Simulation summary

1. La6PtAu5 (space group Immm): r²SCAN volume of the unit cell (24 atoms) 633.1 Å³, volume per atom 26.38 Å³
2. W$_{2}$MoBaSe$_{3}$ (space group No. 11): optPBE-vdW volume of the unit cell (14 atoms) 323.9 Å³, volume per atom 23.14 Å³
3. InGa2Al3N6 (space group Amm2): r²SCAN volume of the unit cell 267.4 Å³, number of formula units Z 2
4. Zn$_{4}$Ba$_{4}$N (space group No. 139): r2SCAN+rVV10 volume of the unit cell (Z = 2) 529.9 Å³, volume per atom 29.44 Å³
5. YMg$_{2}$Si$_{2}$ (space group No. 139): MS1 volume of the unit cell (10 atoms) 202.1 Å³
6. VTa$_{2}$TiC$_{3}$ (space group No. 160): HSE volume of the unit cell (hexagonal axes, 21 atoms) 239.3 Å³, volume per atom 11.40 Å³
7. Al$_{4}$Fe$_{3}$Mn (space group No. 139): r²SCAN volume of the unit cell (16 atoms) 205.0 Å³, volume per atom 12.81 Å³
8. C14H6N6Se (space group P-1): rev-vdW-DF2 volume of the unit cell 573.5 Å³, number of atoms in the cell 54